According to r2SCAN+U, FeHP2O7 [P21/c] has a shear modulus of 37.7 GPa, a Young's modulus of 82.8 GPa, a Poisson ratio of 0.10, a density of 3.07 g/cm³, a hydrostatic bulk modulus of 29.4 GPa and a universal anisotropy index of 1.0. According to r2SCAN, ordered In0.5Al0.5F3 [P-31c] has a shear modulus of 40.8 GPa, a Young's modulus of 95.0 GPa, a Poisson ratio of 0.16, a density of 4.42 g/cm³, a hydrostatic bulk modulus of 44.5 GPa and a universal anisotropy index of 1.3. At the r2SCAN level, La3Ag4Si4 [Immm] shows a shear modulus of 46.7 GPa, a Young's modulus of 119 GPa, a Poisson ratio of 0.27, a density of 6.60 g/cm³, a hydrostatic bulk modulus of 86.7 GPa and a universal anisotropy index of 0.13. According to r2SCAN+rVV10, C9H11NO5 [P21] has a shear modulus of 7.1 GPa, a Young's modulus of 18.4 GPa, a Poisson ratio of 0.30, a density of 1.61 g/cm³, a hydrostatic bulk modulus of 14.8 GPa and a universal anisotropy index of 1.1. According to r2SCAN, WCo3 [I4/mmm] has a shear modulus of 136 GPa, a Young's modulus of 351 GPa, a Poisson ratio of 0.29, a density of 13 g/cm³, a hydrostatic bulk modulus of 277 GPa and a universal anisotropy index of 1.3. At the r2SCAN level, K2Zr3OF12 [R-3m] shows a shear modulus of 37.8 GPa, a Young's modulus of 94.6 GPa, a Poisson ratio of 0.25, a density of 4.03 g/cm³, a hydrostatic bulk modulus of 55.6 GPa and a universal anisotropy index of 1.1. According to r2SCAN, ordered Sn0.25Ge0.25Si0.5 [I-42d] has a shear modulus of 51.5 GPa, a Young's modulus of 125 GPa, a Poisson ratio of 0.21, a density of 4.26 g/cm³, a hydrostatic bulk modulus of 72.7 GPa and a universal anisotropy index of 0.31. According to r2SCAN, Ta6PtAl [Pm-3] has a shear modulus of 106 GPa, a Young's modulus of 274 GPa, a Poisson ratio of 0.29, a density of 15.7 g/cm³, a hydrostatic bulk modulus of 216 GPa and a universal anisotropy index of 0.28. At the r2SCAN level, UCoGa [P-62m] shows a shear modulus of 52 GPa. According to r2SCAN, Ca6Cu3N5 [P42mc] has a shear modulus of 35.3 GPa, a Young's modulus of 92.3 GPa, a Poisson ratio of 0.31, a density of 3.60 g/cm³, a hydrostatic bulk modulus of 79.8 GPa and a universal anisotropy index of 0.65. At the r2SCAN level, Ti3Nb3GeSi2 [P-62m] shows a shear modulus of 90.5 GPa, a Young's modulus of 231 GPa, a Poisson ratio of 0.28, a density of 6.33 g/cm³, a hydrostatic bulk modulus of 174 GPa and a universal anisotropy index of 0.18. According to r2SCAN, BaLu2O4 [Cmcm] has a shear modulus of 66 GPa and a Young's modulus of 170 GPa. At the r2SCAN+rVV10 level, SrGa2Se4 [Cccm] shows a shear modulus of 22.5 GPa, a Young's modulus of 55.8 GPa, a Poisson ratio of 0.24, a density of 4.85 g/cm³, a hydrostatic bulk modulus of 35.1 GPa and a universal anisotropy index of 0.41. At the r2SCAN+U level, Li5Mn2Fe3O10 [C2/c] shows a shear modulus of 83 GPa and a Young's modulus of 208 GPa. According to r2SCAN, LiCa2Ga2N2F [I4/mmm] has a shear modulus of 50 GPa and a Young's modulus of 123 GPa. According to r2SCAN, AcMn2P2 [I4/mmm] has a shear modulus of 43 GPa and a Young's modulus of 109 GPa. According to r2SCAN, ScRhAgAu [Pmmm] has a shear modulus of 63.7 GPa, a Young's modulus of 167 GPa, a Poisson ratio of 0.31, a density of 11.4 g/cm³, a hydrostatic bulk modulus of 150 GPa and a universal anisotropy index of 0.32. At the r2SCAN level, LaPt4Ga [P-6m2] shows a shear modulus of 40.3 GPa, a Young's modulus of 112 GPa, a Poisson ratio of 0.39, a density of 14.7 g/cm³, a hydrostatic bulk modulus of 172 GPa and a universal anisotropy index of 2.7. At the r2SCAN level, cubic double perovskite Sr2AlSbO6 shows a shear modulus of 118 GPa, a Young's modulus of 290 GPa, a Poisson ratio of 0.23, a density of 5.94 g/cm³, a hydrostatic bulk modulus of 177 GPa and a universal anisotropy index of 0.18. According to r2SCAN, La5Ga2Te [I4/mcm] has a shear modulus of 18.2 GPa, a Young's modulus of 47.7 GPa, a Poisson ratio of 0.31, a density of 6.41 g/cm³ and a hydrostatic bulk modulus of 41.6 GPa. According to r2SCAN, Sc4PdAl3 [P4/mmm] has a shear modulus of 44.2 GPa, a Young's modulus of 114 GPa, a Poisson ratio of 0.29, a density of 4.04 g/cm³, a hydrostatic bulk modulus of 89.8 GPa and a universal anisotropy index of 2.7. According to r2SCAN, Pu2C3-type Ce2C3 has a shear modulus of 74.5 GPa, a Young's modulus of 186 GPa, a Poisson ratio of 0.25, a density of 7.08 g/cm³, a hydrostatic bulk modulus of 122 GPa and a universal anisotropy index of 0.00. When Ce2C3 (I-43d) is measured, the density is 6.9 g/cm³ (cubic, 298 K). At the r2SCAN level, ordered CaGe0.5Si0.5 [P21/m] shows a shear modulus of 39.9 GPa, a Young's modulus of 96.1 GPa, a Poisson ratio of 0.20, a density of 3.11 g/cm³, a hydrostatic bulk modulus of 54.1 GPa and a universal anisotropy index of 0.12. At the r2SCAN level, Sc3GeO [Pm-3m] shows a shear modulus of 40 GPa and a Young's modulus of 108 GPa. At the r2SCAN+rVV10 level, Zn3InAlSe6 [R3] shows a shear modulus of 24.4 GPa, a Young's modulus of 62.5 GPa, a Poisson ratio of 0.28, a density of 5.04 g/cm³, a hydrostatic bulk modulus of 47.2 GPa and a universal anisotropy index of 0.25. At the r2SCAN level, Ti3Pt5 [Ibam] shows a shear modulus of 77.2 GPa, a Young's modulus of 207 GPa, a Poisson ratio of 0.34, a density of 15.1 g/cm³, a hydrostatic bulk modulus of 220 GPa and a universal anisotropy index of 0.53. According to r2SCAN+rVV10, GeSb4Se7 [P-3m1] has a shear modulus of 24.2 GPa, a Young's modulus of 59.8 GPa, a Poisson ratio of 0.24, a density of 5.85 g/cm³, a hydrostatic bulk modulus of 34.6 GPa and a universal anisotropy index of 1.4. According to r2SCAN, LuNi4P2 [P42/mnm] has a shear modulus of 84.3 GPa, a Young's modulus of 220 GPa, a Poisson ratio of 0.31, a density of 9.04 g/cm³, a hydrostatic bulk modulus of 188 GPa and a universal anisotropy index of 0.20. According to r2SCAN+rVV10, BaLaCuTe3 [Pnma] has a shear modulus of 19.4 GPa, a Young's modulus of 49.6 GPa, a Poisson ratio of 0.28, a density of 6.03 g/cm³, a hydrostatic bulk modulus of 36.6 GPa and a universal anisotropy index of 0.83. At the r2SCAN+rVV10 level, Ba12Pt5As [C2/m] shows a shear modulus of 6.0 GPa, a Young's modulus of 15.9 GPa, a Poisson ratio of 0.33, a density of 5.43 g/cm³, a hydrostatic bulk modulus of 15.1 GPa and a universal anisotropy index of 2.6. According to r2SCAN, TiPd2Bi [P4/mmm] has a shear modulus of 27.1 GPa, a Young's modulus of 75.6 GPa, a Poisson ratio of 0.39, a density of 10.6 g/cm³, a hydrostatic bulk modulus of 111 GPa and a universal anisotropy index of 2.3. According to r2SCAN+rVV10, BaAs [Immm] has a shear modulus of 11.5 GPa, a Young's modulus of 31.1 GPa, a Poisson ratio of 0.35, a density of 4.69 g/cm³, a hydrostatic bulk modulus of 34.0 GPa and a universal anisotropy index of 2.0.